Computed values

When W3Mo2 (space group Fmmm) is calculated with PET-OMat-S (machine-learned potential), the unit-cell volume is 320.5 Å³, the number of formula units Z is 4 and the volume per atom is 16.02 Å³.
We ran BEEF-vdW on AgPdSc (space group Cmcm, orthorhombic) and found that its unit cell volume (Z = 4) is 220.2 Å³.
When PbSn$_2$Si$_5$ (space group Cm, monoclinic) is calculated with DFT (PBEsol), the unit cell volume is 407.3 Å³ and the number of atoms in the cell is 16.
When RhLaBa$_2$O$_6$ (space group Fm$\bar{3}$m, cubic) is calculated with MACE-MPA-0 (machine-learned potential), the unit cell volume is 647.0 Å³ and the number of atoms in the cell is 40.
We ran DFT (PBEsol) on MgCaSrSe$_3$ (space group C2/c, monoclinic) and found that its cell volume is 603.6 Å³ and its number of formula units Z is 4.
We ran PET-MAD-S 1.6 (machine-learned potential) on Zn$_2$SSe (space group Ima2, orthorhombic) and found that its cell volume V is 676.1 Å³, its number of formula units Z is 8 and its volume per atom is 21.13 Å³.
When K$_3$BI$_6$ (space group C2/m, monoclinic) is calculated with DFT (r2SCAN), the unit cell volume (Z = 4) is 1878 Å³ and the volume per atom is 46.96 Å³.
We ran DFT (PBEsol) on ordered Sn$_{0.25}$Si$_{0.75}$ (space group Pmn2$_1$, orthorhombic) and found that its unit cell volume (8 atoms) is 185.5 Å³.
We ran MACE-MPA-0 (machine-learned potential) on Pu (space group P2$_1$/m, monoclinic) (remark: doubtful: it relaxed to a cell whose proportions differ from the given one's by over 8%) and found that its unit-cell volume is 286.0 Å³, its number of atoms in the cell is 16 and its volume per atom is 17.87 Å³.
We ran PET-MAD-S 1.6 (machine-learned potential) on AlTlCaS$_4$ (space group Cmcm, orthorhombic) and found that its unit-cell volume is 688.6 Å³, its number of formula units Z is 4 and its volume per atom is 24.59 Å³.
We ran MS2 on AlGaAs2 (space group Cm) and found that its unit cell volume is 551.1 Å³ and its number of atoms in the cell is 24.
When PdFe$_2$S$_6$ (space group P2$_1$/c, monoclinic) is calculated with r2SCAN+rVV10, the volume of the conventional unit cell is 259.2 Å³, the number of atoms in the cell is 18 and the volume per atom is 14.40 Å³.
When Zr$_3$Ge$_2$SiN$_8$ (space group Pm, monoclinic) is calculated with AM05, the unit-cell volume is 202.0 Å³ and the number of atoms in the cell is 14.
When Mg$_4$Ra$_2$Se$_5$S (space group C2, monoclinic) is calculated with DFT (PBEsol), the volume of the unit cell is 624.1 Å³, the number of atoms in the cell is 24 and the volume per atom is 26.00 Å³.
When CeGdH2Br4 (space group P-6m2) is calculated with r2SCAN+rVV10, the unit cell volume is 188.5 Å³ and the number of atoms in the cell is 8.
When ordered In0.5Al0.25Ga0.25Se (space group P1, triclinic) is calculated with SevenNet-0 (machine-learned potential), the unit cell volume is 232.1 Å³ and the number of atoms in the cell is 8.
We ran hybrid DFT (HSE06) on SnBeAg$_2$Se$_4$ (space group I$\bar{4}$, tetragonal) and found that its cell volume V is 393.1 Å³ and its number of atoms in the cell is 16.
When Sc$_2$O$_2$S (space group P$\bar{3}$m1, trigonal) is calculated with r2SCAN+rVV10, the volume of the unit cell (5 atoms) is 67.05 Å³.
We ran DFT (PBE) on GaNb$_2$C MAX phase and found that its cell volume (8 atoms) is 117.8 Å³.
We ran r2SCAN+rVV10 on AlSi$_2$Bi (space group Pm, monoclinic) and found that its unit cell volume (80 atoms) is 1840 Å³.
When Al4AsSb3 (space group Amm2) is calculated with PBEsol+D3, the unit cell volume (16 atoms) is 433.6 Å³.
When TaGeNi$_{12}$Ga$_2$ (space group I4/mmm, tetragonal) is calculated with DFT (r2SCAN), the cell volume is 361.5 Å³ and the number of formula units Z is 2.
When Tm$_3$B$_2$N$_4$ (space group Immm, orthorhombic) is calculated with DFT (r2SCAN), the volume of the conventional unit cell is 203.2 Å³ and the number of atoms in the cell is 18.
When PbSn$_2$Ta$_9$ (space group C2/m, monoclinic) is calculated with DFT (PBEsol), the unit cell volume (24 atoms) is 440.4 Å³ and the volume per atom is 18.35 Å³.
When Co5PbGe (space group P4/mmm) is calculated with HSEsol (remark: doubtful), the unit cell volume (7 atoms) is 99.36 Å³ and the volume per atom is 14.19 Å³.
When GaZnHf$_4$C$_2$ (space group P$\bar{6}$m2, hexagonal) is calculated with hybrid DFT (HSE06), the unit cell volume is 131.6 Å³ and the number of atoms in the cell is 8.
We ran optPBE-vdW on KZrSbO5 (space group C2/c) and found that its unit cell volume is 520.3 Å³ and its number of formula units Z is 4.
When ZnCdMgSe$_3$ (space group P3m1, trigonal) is calculated with DFT (r2SCAN), the volume of the conventional unit cell (6 atoms) is 155.5 Å³.
When ZrHf$_2$SiO$_8$ (space group C222, orthorhombic) is calculated with MACE-MPA-0 (machine-learned potential), the cell volume (Z = 2) is 309.6 Å³ and the volume per atom is 12.90 Å³.
When NiPt6Si (space group P4/mmm) is calculated with SevenNet-0 (machine-learned potential), the volume of the unit cell (8 atoms) is 117.5 Å³.
When hexagonal delafossite CuYO$_2$ is calculated with hybrid DFT (HSE06), the conventional cell volume (8 atoms) is 122.6 Å³ and the volume per atom is 15.33 Å³.
We ran rigid-ion Morse (force field) on ordered Sn$_{0.5}$Si$_{0.5}$O$_2$ (space group C2/m, monoclinic) and found that its cell volume V is 491.5 Å³, its number of atoms in the cell is 48 and its volume per atom is 10.24 Å³.